DFT results

| Compound | Symmetry | Theory | Result |
|---|---|---|---|
| fcc Ag | - | SevenNet-0 (machine-learned potential) | volume of the conventional unit cell (4 atoms) 72.37 Å³ |
| Zr3Sb | Pm-3m | PET-OMat-S (machine-learned potential) | volume of the conventional unit cell (4 atoms) 88.32 Å³ |
| La2TiZnSb2O2 | P-4m2 | vdW-DF-cx | volume of the conventional unit cell (8 atoms) 168.3 Å³ |
| NbW7 | P2/m | PET-MAD-S 1.6 (machine-learned potential) | volume of the conventional unit cell (8 atoms) 129.5 Å³; volume per atom 16.19 Å³ |
| NaLi5Te2F2 | I4/mmm | PET-MAD-S 1.6 (machine-learned potential) | volume of the conventional unit cell 315.8 Å³; number of formula units Z 2 |
| Sc2Ge3Cl | Cmcm | r2SCAN+rVV10 | volume of the conventional unit cell (24 atoms) 444.0 Å³ |
| La6Co2Ni | P-31m | PET-OMat-S (machine-learned potential) | volume of the conventional unit cell 282.5 Å³; number of formula units Z 1 |
| AlBiO3 | C2/m | r2SCAN | volume of the conventional unit cell 242.9 Å³; number of atoms in the cell 20 |
| SbFeS3 | R3c | PBEsol | volume of the conventional unit cell (hexagonal axes) 522.3 Å³; number of atoms in the cell 30 |
| TaNbN2 | Imm2 | vdW-DF-cx | volume of the conventional unit cell 85.82 Å³; number of formula units Z 2; volume per atom 10.73 Å³ |
| Ag3CuTl4Te8 | P-4 | r2SCAN | volume of the conventional unit cell 548.4 Å³; number of atoms in the cell 16 |
| Ga2AlAs3 | Cm | MACE-MPA-0 (machine-learned potential) | volume of the conventional unit cell 567.6 Å³; number of atoms in the cell 24 |